[r2SCAN+U] orthorhombic PbCdCoO4 (space group Imma): electron mass (along b) = 0.26 m_e, electron mass (along c) = 0.28 m_e, electron mass (along a) = 0.30 m_e
[r2SCAN+rVV10] orthorhombic Cs2CrVS4 (space group Fddd): electron mass (along b) = 4.4 m_e, electron mass (along a) = 4.5 m_e, electron mass (along c) = 6.9 m_e
[DFT-r2SCAN] rhombohedral Ba2AcSbO6 (space group R-3): electron mass (in the ab plane) = 0.42 m_e, electron mass (along c) = 0.44 m_e
[r2SCAN+rVV10] monoclinic C3H5N5 (space group P2_1/c): electron mass (along b) = 3.4 m_e, electron mass (along a) = 4.6 m_e
[DFT-r2SCAN] RbLiHfF6 (space group P-31c): electron mass (in the ab plane) = 0.63 m_e, electron mass (along c) = 0.64 m_e
[r2SCAN+rVV10] tetragonal CsK2AgO (space group P4/mmm): electron mass (in the ab plane) = 0.60 m_e, electron mass (along c) = 0.28 m_e
[DFT-r2SCAN] Rb2Be3Se4 (space group Ibam): electron mass (along b) = 0.41 m_e, electron mass (along a) = 0.42 m_e, electron mass (along c) = 0.62 m_e
[r2SCAN+rVV10] ZrBr2 (space group P-1): electron mass (at 7° from b) = 2.5 m_e, electron mass (at 11° from the normal to the ab plane) = 6.9 m_e, electron mass (at 16° from a) = 20 m_e
[r2SCAN+U+rVV10] monoclinic Fe4(C2O4)(PO4)2·2H2O (space group P2_1/c): electron mass (along b) = 3.4 m_e
[DFT-r2SCAN] monoclinic Ba2YF7 (space group P2_1/c): electron mass (at 19° from a) = 0.59 m_e, electron mass (along b) = 0.69 m_e, electron mass (at 19° from the normal to the ab plane) = 0.71 m_e
[r2SCAN+U] monoclinic Rb3MoF7 (space group Cm): electron mass (along b) = 3.8 m_e, electron mass (at 8° from the normal to the ab plane) = 19 m_e
[r2SCAN+U+rVV10] Tl2MoOF5 (space group I4mm): electron mass (in the ab plane) = 3.6 m_e, electron mass (along c) = 5.2 m_e